Simulation summary

CoAl2Ga2 (C2/m); DFT-PBEsol; conventional cell volume: 303.7 Å³; number of atoms in the cell: 20
Al4TeSeS2 (P3m1); rVV10; conventional cell volume: 203.1 Å³; number of formula units Z: 1
Cs2NaIrH6 (P-3m1); DFT-r2SCAN; conventional cell volume: 194.9 Å³; number of formula units Z: 1
ordered Hg0.25Mg0.75O (P-4m2); AM05; conventional cell volume (8 atoms): 106.0 Å³
WSTe (Pm); PBE+D3(BJ); conventional cell volume (12 atoms): 256.1 Å³
cadmoselite (CdSe); PBE+D3(BJ); conventional cell volume (Z = 2): 113.6 Å³
Li4NbO5 (P1); DFT-r2SCAN; conventional cell volume (Z = 2): 191.6 Å³
ordered CsNa0.5Li0.5Te (P-4m2); r2SCAN+rVV10; conventional cell volume: 223.6 Å³; number of atoms in the cell: 6
ω-Ti; DFT-PBE; conventional cell volume: 51.43 Å³; number of atoms in the cell: 3; volume per atom: 17.14 Å³
Sr2NiGe2O7 (P2_12_12); PBE+U; conventional cell volume: 368.2 Å³; number of atoms in the cell: 24; volume per atom: 15.34 Å³
H2Pb2SOI2 (Cm); r2SCAN+rVV10; conventional cell volume (Z = 2): 393.4 Å³
NbIr3 (P63/mmc); r2SCAN+SOC; conventional cell volume: 118.6 Å³; number of formula units Z: 2; volume per atom: 14.82 Å³
K2MgGeI6 (R3); r2SCAN+rVV10; conventional cell volume (hexagonal axes): 1144 Å³; number of formula units Z: 3
BaN6 (P2_1/m); DFT-PBEsol; conventional cell volume: 221.3 Å³; number of atoms in the cell: 14
BaCaBeSb2 (Cmc21); r2SCAN+SOC; conventional cell volume (Z = 4): 602.5 Å³; volume per atom: 30.13 Å³
CoIr3Ge2 (P-6m2); DFT-r2SCAN; conventional cell volume: 82.22 Å³; number of atoms in the cell: 6; volume per atom: 13.70 Å³
Rb4CdPu3O12 (Im-3m); DFT-r2SCAN; conventional cell volume (40 atoms): 627.2 Å³; volume per atom: 15.68 Å³
In7Ga (Cmmm); PET-OMat-S (machine-learned potential); conventional cell volume (16 atoms): 420.9 Å³
Sc2LaNi (P4mm); vdW-DF-cx; conventional cell volume: 89.51 Å³; number of atoms in the cell: 4
ordered Mo0.5W0.5S2 (P-6m2); PET-OMat-S+D3(BJ) (machine-learned potential); conventional cell volume (6 atoms): 105.3 Å³
Ni3In2Pb (P6/mmm); DFT-r2SCAN; conventional cell volume (Z = 1): 104.8 Å³; volume per atom: 17.47 Å³
Ba3Pd2ZnP3 (P-62m); DFT-r2SCAN; conventional cell volume (9 atoms): 220.1 Å³
HfPdGa (P-6m2); DFT-PBEsol; conventional cell volume (Z = 1): 49.36 Å³
K2RuI6 (Fm-3m); MACE-MPA-0 (machine-learned potential); conventional cell volume: 1462 Å³; number of formula units Z: 4